DFT results

Within PBEsol, AgAu6In2 (C2/m) is found to have a ΔEf of -0.1 eV per atom.

Within LDA, Zr3SiO8 (No. 121) is found to have a total (electronic + ionic) dielectric constant of 21.

Within r2SCAN, Mo5V6Nb (No. 65) is found to have a plasma energy ħω_p of 6.50 eV, an RMS Fermi velocity of 5.14 ×10⁵ m/s, an interconnect figure of merit ρλ of 6.80 ×10⁻¹⁶ Ω m², a smallest principal plasma frequency of 5.88 eV, a maximum plasma frequency of 7.17 eV and a best-axis ρλ of 5.84 ×10⁻¹⁶ Ω m².

Within r2SCAN, Ti3Cr2Ga6 (Pmmn) is found to have a product of resistivity and electron mean free path along the least favourable axis of 31.3 ×10⁻¹⁶ Ω m².

InPt2Sb (No. 187) was studied in r2SCAN, where its plasma energy ħω_p equals 6.56 eV, its RMS Fermi velocity equals 9.61 ×10⁵ m/s, its interconnect figure of merit ρλ equals 11.3 ×10⁻¹⁶ Ω m², its smallest principal plasma frequency equals 4.48 eV, its maximum plasma frequency equals 7.39 eV and its best-axis ρλ equals 8.94 ×10⁻¹⁶ Ω m².

Within r2SCAN, GaTb3O6 (No. 36) (absolute temperature 300 K) is found to have an a-axis κph within one 100 nm crystallite of 3.2 W m⁻¹ K⁻¹, a lattice thermal conductivity along the b axis within a single 100 nm grain of 2.9 W m⁻¹ K⁻¹ and a lattice thermal conductivity along the c axis within a single 100 nm grain of 4.3 W m⁻¹ K⁻¹.

CB electrons in RbScS2O8 (No. 164) was studied in r²SCAN with spin–orbit coupling, where its S (900 K, doping 1e+18 cm⁻³) equals -727 μV K⁻¹, its S (900 K, doping 1e+19 cm⁻³) equals -529 μV K⁻¹, its S (900 K, doping 1e+20 cm⁻³) equals -334 μV K⁻¹ and its S (900 K, doping 1e+21 cm⁻³) equals -164 μV K⁻¹.

Tl3Bi2SbTe6 (C2/m) was studied in HSE06, where its calculated Eg equals 0.5 eV.

MgCuLaS3 (No. 11) (absolute temperature 300 K) was studied in r2SCAN, where its median velocity of phonons carrying heat along the worst-conducting direction equals 1.9 km/s and its median relaxation time of heat-carrying phonons along the lowest-κ direction equals 19 ps.

BiBa3Sb (No. 14) was studied in r²SCAN+rVV10, where its modulus of rigidity equals 10.6 GPa, its elastic modulus (E) equals 27.6 GPa, its negative ratio of transverse to axial strain equals 0.30, its density equals 5.47 g/cc, its K equals 20.2 GPa and its elastic anisotropy index Aᵁ equals 3.3.

Ni5MgP (No. 123) was studied in r2SCAN, where its EFG tensor eigenvalue Vzz for Mg equals -0.19 ×10²¹ V/m², its quadrupole asymmetry parameter for magnesium equals 0.00, its size of the Mg NMR quadrupolar coupling CQ equals 0.902 MHz, its highest Mg NQR frequency equals 0.270 MHz, its EFG tensor eigenvalue Vzz for P equals 1.95 ×10²¹ V/m² and its quadrupole asymmetry parameter for phosphorus equals 0.00.

Within r²SCAN+U, the (100) surface plane of WTiO4 (No. 10) (outermost layer 2 O, subsurface O and TiW2, from the bulk band edges) is found to have an E_vac − E_VBM of 5.7 eV.

Within r²SCAN+U, NaTiP2O7 (P21/c) is found to have a net magnetic moment μ of 0.1 μB/atom.

MoPt3Si4 (Pnma) was studied in r2SCAN, where its C44 equals 130 GPa, its C55 equals 74.8 GPa and its C66 equals 95.8 GPa.

MnLa3O6 (No. 36) was studied in r²SCAN+U, where its slope of Eg versus pressure equals -16.8 meV/GPa, its calculated V(dE_g/dV) equals 1.76 eV, its calculated slope of the minimum direct gap vs. ln(V/V0) equals 1.52 eV, its logarithmic volume derivative of the magnetic moment equals 0.13 and its K equals 105 GPa.

Cs3FrBr4 (No. 65) (biaxial ε∥ = -0.75%, (010) plane) was studied in r²SCAN+D3(BJ)-ATM, where its average volume per atom equals 48 Å³ per atom.

C17H23Cl2N3O2Zn (No. 1) was studied in r²SCAN+rVV10, where its modulus of rigidity equals 5.8 GPa, its elastic modulus (E) equals 14.7 GPa, its negative ratio of transverse to axial strain equals 0.28, its density equals 1.60 g/cc, its K equals 10.6 GPa and its elastic anisotropy index Aᵁ equals 1.8.

the HfRu(100)/PrN(100) interface was studied in r²SCAN+rVV10, where its shortest nearest-neighbour distance across the interface equals 2.11 angstrom and its interface dipole barrier equals 1.58 eV.

Within r2SCAN, BeCo (No. 221) is found to have a saturation magnetic polarisation Js of 0.31 T and a spin polarization at EF of -64 %.

Within rVV10, ordered SnPbSe0.5Te1.5 (No. 160) (remark: doubtful) is found to have a hole eff. mass (directional harmonic avg.) of 0.092 m_0.

Within r2SCAN, BiGaNi2Zr2 (No. 122) (remark: signs depend on the cell's orientation) is found to have a piezoelectric modulus e14 of -0.09 C/m² and a piezoelectric modulus e36 of -0.03 C/m².

Within r²SCAN+U and HSE06, CrPrTeO6 (No. 163) is found to have an optical permittivity ε_opt of 3.77, an ionic part of the relative permittivity of 9.15, an optical refractive index of 1.94, a Δn of 0.121, a reflectivity below the band gap of 0.102 and an αe of 13.6 Å³ per formula unit.

Sn3Pd7 (No. 12) was studied in r2SCAN, where its ħω_p (intraband, unscreened) equals 4.86 eV, its minimum unscreened plasma energy over polarizations equals 4.12 eV, its quasi-static Q_LSPR (−ε1/ε2) at 633 nm equals 0.37, its solar absorptance of an opaque sample equals 38 %, its visible transmittance T_vis at a film thickness of 10 nm equals 27 % and its width of the energy range where the principal components of Re ε differ in sign equals 0.00 eV.

The (100) surface plane of Ni2FeNb (No. 139) (film thickness 7.2 Å) was studied in HSEsol, where its calculated Eg equals 0.0 eV.

Within r2SCAN, ZnBaO2 (No. 33) (remark: has imaginary modes) is found to have a max. polar LO freq. of 596 cm⁻¹.

CuO (No. 15) was studied in r²SCAN+U, where its incompressibility equals 131 GPa.

Within r²SCAN+rVV10, Sr2LaAl2Sb4 (C2/m) is found to have a ratio of absorption cross-section to particle volume for a small sphere suspended in water at wavelengths of 400 to 700 nm of 9.7 μm²/μm³ and a ratio of absorption cross-section to particle volume for a small sphere suspended in water at wavelengths of 700 to 1350 nm of 5.6 μm²/μm³.

Substitutional Ru on the Ga site (RuGa) in hexagonal GaN (growth conditions giving the lowest defect formation energy) was studied in r²SCAN with HSE06 band edges (remark: further charges may be stable), where its formation energy (charge +3, Fermi level at VBM) equals 1.92 eV, its formation energy (charge +2, Fermi level at VBM) equals 2.05 eV, its formation energy (charge +1, Fermi level at VBM) equals 2.75 eV, its formation energy (charge 0, Fermi level at VBM) equals 5.09 eV and its formation energy (charge -1, Fermi level at VBM) equals 8.74 eV.

CoMn2B2 (No. 65) was studied in r2SCAN, where its dielectric loss factor ε″ at 633 nm wavelength equals 19.

NbWRhIr (I-4m2) was studied in r2SCAN, where its R(450 nm) equals 61 %, its R(550 nm) equals 62 %, its R(633 nm) equals 58 % and its R(650 nm) equals 57 %.

Within r2SCAN, Pd3Ca2As (No. 166) is found to have a Ca 3d contribution to N(EF) in states per eV per Ca atom of 0.31, a Pd 4d contribution to N(EF) in states per eV per Pd atom of 0.18, an As 4s contribution to N(EF) in states per eV per As atom of 0.14 and an As 4p contribution to N(EF) in states per eV per As atom of 0.25.

TiMg2 (No. 164) was studied in r2SCAN, where its EFG tensor eigenvalue Vzz for Ti equals 3.59 ×10²¹ V/m², its quadrupole asymmetry parameter for titanium equals 0.00, its size of the Ti NMR quadrupolar coupling CQ equals 21.4 MHz and its highest Ti NQR frequency equals 4.59 MHz.